When MgNb2O5 (space group Cmcm) is calculated with PBEsol, the lowest ω_opt(Γ) (< 0 if imaginary) is -60.04 cm^-1.
We ran rVV10 on PbZnSSe (space group P63mc) (pressure: 1 GPa) and found that its lowest ω_opt(Γ) (< 0 if imaginary) is 18.33 cm^-1.